* C<sub>5</sub>H<sub>7</sub>N<sub>11</sub>O<sub>6</sub> (P-1, triclinic), at 2 GPa: DD-r2SCANH calculated band gap 4.2 eV
* CaFeTeO<sub>6</sub> (P312, trigonal): HSE06 calculated band gap 1.6 eV